Task: estimate the r2SCAN with HSE06 band edges result for V_{Rh} in Ba1 Ge4 Rh2 S6 in Pbca.
Answer: no-phonon line energy for electron trapping by the defect in charge state 0 1.13 eV, Franck–Condon shift for electron capture at charge 0 0.29 eV, average vibrational quantum for electron capture by a centre of charge 0 25 meV, lower bound on the Huang–Rhys factor S for electron capture in charge state 0 11.6, classical barrier height E_b for radiationless electron capture at defect charge 0 0.59 eV and emission peak energy for radiative electron capture in charge state 0 0.83 eV

Task: estimate the r2SCAN result for Ge3 Y5 in P6_3/mcm (remark: metallic, and in good metals electrons carry most of the heat).
Answer: electronic thermal conductivity κ_e at 300 K estimated using the Wiedemann-Franz law 5.9 W/(m·K), bulk-to-shear modulus ratio 1.34, speed of longitudinal sound waves 5.20 km/s, transverse elastic wave velocity v_t 3.18 km/s, mean acoustic wave velocity 3.51 km/s, characteristic Debye temperature Θ 357 K and glass limit of κ_lat 0.75 W/(m·K)
As measured, it has a Debye temperature of 175 K (characteristic temperature).

Q: What does r2SCAN give for Ag5 Ga4 Mg2 in Immm?
A: The magnitude of C_Q(Ga) is 29.9 MHz and the highest ν_NQR(Ga) is 14.9 MHz.

Task: estimate the r2SCAN with HSE06's shift result for amorphous Si91Ca9 oxynitride with 39% N (remark: a learned potential made the glass).
Answer: theoretical optical gap E_opt from Tauc extrapolation 5.42 eV and real part of the refractive index at 633 nm 1.710

Task: estimate the MS-PBEl result for Mo3 Rh1 in Pm-3n.
Answer: density of states within about 0.4 eV of the Fermi energy 1.149 states/eV per atom

Q: What does PBEsol+D3 give for a sheet of Bi2Te3?
A: The IP is 5.30 eV.

Task: estimate the HSE06 result for the (010) surface of Ag2TeSeS2 in Cc (ending in S over Ag, from the bulk band edges).
Answer: E_vac − E_CBM 4.14 eV

Q: What does r2SCAN give for WCo4IrB2 in P21/m (remark: the magnetic order is undecided)?
A: The max. atomic moment is 1.38 μB, the saturation magnetisation μ_0M_s is 0.00 T, the absolute value of the spin polarization at E_F is 0.00 % and the min(E_non-FM) − E_FM is -0.2 meV per magnetic atom.

Task: estimate the r2SCAN result for Nb4C3As in P63/mmc.
Answer: occupied As 4p band center relative to the Fermi level -4.16 eV

Task: estimate the r2SCAN result for C15 SrPd2.
Answer: λ_dip (reflectance) 700 nm and dip reflectance 54 %

Q: What does PBEsol give for Nb1 Ru5 Ta2 Ti2 in P4/mmm?
A: The bulk modulus B is 243 GPa.

Task: estimate the r2SCAN result for In2 La3 Mg1 in P-3m1.
Answer: L* value 81, color coordinate a* -2, CIELAB b* (+ yellow, − blue) 0.00 and C* 2

Task: estimate the r2SCAN+U with the gap of HSE06, with independent particles result for HfVO4 in C2/m.
Answer: optical constant k of the film at 193 nm 0.77 and film n at 193 nm 2.42

Task: estimate the HSE06 result for Ba2 Na3 O6 U1 in C2/m.
Answer: theoretical E_gap 3.47 eV

Q: What does r2SCAN give for Ba3MgTc2O9 in P-3m1?
A: The E_f is -2.55 eV atom⁻¹.

Task: estimate the r2SCAN+rVV10 result for Br8 Cu2 Hf1 K1 in P-1.
Answer: convex hull distance ΔE_hull 47 meV per atom, cohesive energy E_c 3.45 eV atom⁻¹, crystallographic density D_x 4.55 g/cm^3 and SOC-corrected formation energy -1.133 eV atom⁻¹